When Mg2NbN3 [C2/c] is calculated with optB88-vdW, the calculated band gap is 1.25 eV.
When a (12-1) slab of CaPrNi2O6 [P21/m] is calculated with r²SCAN, the electron work function is 6.15 eV.
When kurgantaite SrCaB5O9Cl·H2O is calculated with r²SCAN, the shear modulus of elasticity is 51.2 GPa, the tensile modulus is 128 GPa, the negative ratio of transverse to axial strain is 0.25, the D_calc is 3.02 g cm⁻³, the bulk modulus is 82.2 GPa and the universal anisotropy index (5G_V/G_R + K_V/K_R − 6) is 0.78.
When RbTcO2F4 [P-421m] is calculated with r2SCAN+rVV10, the electric field gradient V_zz at Rb is 2.39 ×10²¹ V/m², the asymmetry parameter of the electric field gradient at Rb is 0.67, the size of the Rb NMR quadrupolar coupling C_Q is 7.73 MHz, the max. NQR freq. (Rb) is 4.15 MHz, the electric field gradient V_zz at Tc is 11.0 ×10²¹ V/m² and the asymmetry parameter of the electric field gradient at Tc is 0.77.
We ran r2SCAN + spin-orbit coupling on Rb2H4TeO6 [C2/c] and found that its spin-orbit-induced spin splitting in the valence band is 0.00 meV, its linear spin-splitting coefficient for holes is 0.00 eV Å, its magnitude of the conduction-band spin splitting is 0.00 meV and its spin-splitting coefficient α_CB is 0.00 eV Å.
When orthorhombic Cr3C2(001) covered by fcc Co(100) is calculated with r2SCAN+rVV10, the shortest interatomic distance across the interface is 2.22 Å.
We ran r²SCAN on Cu4PSe4I [I-4] and found that its cell volume per atom is 21.6 Å³/atom.
When an Y vacancy in orthorhombic perovskite YScO3 (in the growth regime where the defect forms most readily) is calculated with r2SCAN with HSE06 band edges, the defect formation energy with E_F halfway between the VBM and CBM is -0.57 eV.
We ran r²SCAN on LiGd2IrO6 [P21/c] and found that its mean Bader effective charge Q_B of Li is 0.90 e, its mean Bader effective charge Q_B of Gd is 2.18 e, its mean Bader effective charge Q_B of Ir is 1.94 e and its mean Bader effective charge Q_B of O is -1.20 e.
We ran r2SCAN+U on ThV2O6 [C2/m] and found that its energy above the ground-state hull is 26 meV atom⁻¹, its D_calc is 6.47 g cm⁻³ and its ΔH_f (incl. SOC) is -3.050 eV atom⁻¹.
When Sr2TiPd4Sb3 [P-4m2] is calculated with r²SCAN, the ρλ along the worst axis is 48.1 ×10⁻¹⁶ Ω m² and the spin polarization of the current is -29 %.
We ran r²SCAN on V5Rh6Ga [Immm] and found that its net magnetic moment μ is 0.00 μ_B/atom.